Calculated properties

formula & space group & case & method & remark & result & measured \\
\hline
orthorhombic MoV & Cmmm, #65 & - & PET-OMAD-S (machine-learned potential) & - & lowest optical phonon at the zone centre (negative if imaginary) 227.1 cm⁻¹; mean linear thermal expansion coefficient at 300 K 6.348 10⁻⁶/K; mean Grüneisen parameter at 300 K 1.533; heat capacity at constant pressure at 300 K 46.12 J/(mol K); entropy at 298.15 K 53.72 J/(mol K) & - \\
Ta8Zn & - & (110) film, about 14 Å thick, with Nb for the outermost Ta & PBEsol+DMFT & - & electronic heat capacity coefficient γ 20.880 mJ/(mol K²) & - \\
hexagonal InPdTh & P-62m, #189 & - & DFT-r2SCAN & - & vibrational entropy (50 K) 21.6 J/(mol K); vibrational entropy (100 K) 57.3 J/(mol K); vibrational entropy (200 K) 104.1 J/(mol K); vibrational entropy (298 K) 132.9 J/(mol K); vibrational entropy (600 K) 184.8 J/(mol K); vibrational entropy (1000 K) 222.9 J/(mol K) & - \\
amorphous Fe0.8P0.13C0.07 & - & - & DFT-r2SCAN & a learned potential made the glass & vibrational entropy at 300 K 3.31 k_B per atom; zero-point energy 42.5 meV/atom & - \\
tetragonal Sn3GaPt4Sr2 & P-4m2, #115 & - & DFT-r2SCAN & - & energy above hull 26 meV/atom; cohesive energy 4.75 eV/atom; states at Fermi level 0.50 per eV per atom; unenhanced Sommerfeld coefficient 11.8 mJ/(mol K²); density 10.24 g/cm³; formation energy with spin-orbit coupling -0.825 eV/atom & - \\
orthorhombic Tl2MnF5·H2O & Cmcm, #63 & - & r2SCAN+U+rVV10 & - & vibrational entropy (50 K) 57 J/(mol K); vibrational entropy (100 K) 128 J/(mol K); vibrational entropy (200 K) 238 J/(mol K); vibrational entropy (298 K) 317 J/(mol K); vibrational entropy (600 K) 476 J/(mol K); vibrational entropy (1000 K) 603 J/(mol K) & - \\
orthorhombic AuPd5Mg2 & Pbam, #55 & - & DFT-r2SCAN & - & energy above hull 11 meV/atom; cohesive energy 3.91 eV/atom; states at Fermi level 0.73 per eV per atom; unenhanced Sommerfeld coefficient 13.68 mJ/(mol K²); density 10.4 g/cm³; formation energy with spin-orbit coupling -0.496 eV/atom & - \\
amorphous Mo0.72Ni0.28 & - & - & DFT-r2SCAN & a learned potential made the glass & states at Fermi level 0.88 per eV per atom; bare Sommerfeld coefficient 2.5 ×10⁻⁴ k_B/K per atom & - \\
orthorhombic Co2Sc7Se2 & Imm2, #44 & (0 1 0) face, t_film = 6.9 Å & PBEsol+DMFT & - & electronic heat capacity coefficient γ 49.26 mJ/(mol K²) & - \\
La2Ni4SbAs3 & P-4m2 & - & DFT-r2SCAN & - & energy above hull 49 meV/atom; cohesive energy 4.60 eV/atom; states at Fermi level 0.44 per eV per atom; unenhanced Sommerfeld coefficient 10.3 mJ/(mol K²); density 8.00 g/cm³; formation energy with spin-orbit coupling -0.840 eV/atom & - \\
tetragonal CoIrLu2 & P4/mmm, #123 & - & PBEsol+DMFT & - & electronic heat capacity coefficient γ 10.648 mJ/(mol K²) & - \\
triclinic WCl4 (tungsten tetrachloride) & P-1, #2 & - & r2SCAN+U+rVV10 & - & vibrational entropy (50 K) 25.0 J/(mol K); vibrational entropy (100 K) 63.0 J/(mol K); vibrational entropy (200 K) 125.0 J/(mol K); vibrational entropy (298 K) 169.0 J/(mol K); vibrational entropy (600 K) 252.5 J/(mol K); vibrational entropy (1000 K) 315.0 J/(mol K) & WCl4 (C2/m): standard entropy = 198.3 J/(mol K) (298 K) \\
W2Rh4Pt3 & C2/m & - & DFT-r2SCAN & - & energy above hull 67 meV/atom; cohesive energy 6.29 eV/atom; states at Fermi level 0.89 per eV per atom; unenhanced Sommerfeld coefficient 18.81 mJ/(mol K²); density 17.15 g/cm³; formation energy with spin-orbit coupling -0.205 eV/atom & - \\
HfCoZn2 & Pmmn & - & DFT-r2SCAN & - & energy above hull 61 meV/atom; cohesive energy 3.70 eV/atom; states at Fermi level 0.43 per eV per atom; unenhanced Sommerfeld coefficient 4.04 mJ/(mol K²); density 10.48 g/cm³; formation energy with spin-orbit coupling -0.190 eV/atom & - \\
Mg2Ir5InSi2 & P4/mbm & - & DFT-r2SCAN & - & energy above hull 46 meV/atom; cohesive energy 5.61 eV/atom; states at Fermi level 0.29 per eV per atom; unenhanced Sommerfeld coefficient 6.8 mJ/(mol K²); density 12.68 g/cm³; formation energy with spin-orbit coupling -0.510 eV/atom & - \\
Ag9In4 with 7 of 36 Ag atoms replaced by Cu & - & - & DFT-r2SCAN & - & volume change on forming from the elements -6.86 %; heat of formation -0.0373 eV/atom; energy above competing phases 0.016 eV/atom & - \\
tetragonal Al3ZnAg2 & P4/mmm, #123 & - & DFT-r2SCAN & - & energy above hull 72 meV/atom; cohesive energy 2.96 eV/atom; states at Fermi level 0.29 per eV per atom; unenhanced Sommerfeld coefficient 4.14 mJ/(mol K²); density 6.20 g/cm³ & - \\
rock-salt GaP & Fm-3m & - & DFT-PBEsol & - & mean linear thermal expansion coefficient at 300 K 19.12 10⁻⁶/K; mean Grüneisen parameter at 300 K 2.366; heat capacity at constant pressure at 300 K 49.98 J/(mol K); entropy at 298.15 K 70.28 J/(mol K) & GaP (F-43m): Grüneisen parameter = 0.76 (high-temperature value, thermal expansion), standard entropy = 52.33 J/(mol K) (298 K); GaP (zincblende, F-43m): linear thermal expansion coefficient = 5.3 10⁻⁶/K (300 K), heat capacity = 44.1 J/(mol K) (298.15 K) \\
orthorhombic Th4Sb3N4 & Amm2, #38 & - & DFT-r2SCAN & - & energy above hull 0.0 meV/atom; cohesive energy 6.20 eV/atom; states at Fermi level 0.13 per eV per atom; unenhanced Sommerfeld coefficient 3.5 mJ/(mol K²); density 8.79 g/cm³; formation energy with spin-orbit coupling -1.603 eV/atom & - \\
CaPtInSn & Amm2 & - & DFT-r2SCAN & - & energy above hull 0.0 meV/atom; cohesive energy 4.17 eV/atom; states at Fermi level 0.30 per eV per atom; unenhanced Sommerfeld coefficient 2.80 mJ/(mol K²); density 8.59 g/cm³; formation energy with spin-orbit coupling -0.801 eV/atom & - \\
YZr2Zn2 & Cmcm & - & DFT-r2SCAN & - & energy above hull 48 meV/atom; cohesive energy 3.92 eV/atom; states at Fermi level 0.69 per eV per atom; unenhanced Sommerfeld coefficient 8.20 mJ/(mol K²); density 6.40 g/cm³ & - \\
Ag3RhF8 & C222 & - & DFT-r2SCAN & - & energy above hull 42 meV/atom; cohesive energy 3.20 eV/atom; states at Fermi level 0.25 per eV per atom; unenhanced Sommerfeld coefficient 7.1 mJ/(mol K²); density 4.83 g/cm³ & - \\
Tl2AgPdF6 & I4/m & - & DFT-r2SCAN & - & energy above hull 10 meV/atom; cohesive energy 3.31 eV/atom; states at Fermi level 0.13 per eV per atom; unenhanced Sommerfeld coefficient 3.1 mJ/(mol K²); density 7.51 g/cm³; formation energy with spin-orbit coupling -1.632 eV/atom & - \\
monoclinic MoTi3C2N2 & C2, #5 & - & PBEsol+DMFT & - & electronic heat capacity coefficient γ 7.440 mJ/(mol K²) & - \\